## a-(GeO<sub>2</sub>)<sub>0.356</sub>(SiO<sub>2</sub>)<sub>0.289</sub>(TiO<sub>2</sub>)<sub>0.244</sub>(Ta<sub>2</sub>O<sub>5</sub>)<sub>0.111</sub>
r2SCAN+rVV10 results
remark: a learned potential made the glass
density: 4.20 g/cm³

## Sr2Ca2Mn3FeO12 (Pm)
r2SCAN+U results
magnetisation: 0.38 T
spin polarisation at Fermi level: 88 %